DFT results

When FeB2 (Pnma, orthorhombic) is calculated with the Wannier-Mott model (on r2SCAN's masses and permittivity), the Eb (Wannier-Mott) is 0.006 eV and the Wannier exciton Bohr radius aX is 39.6 Å.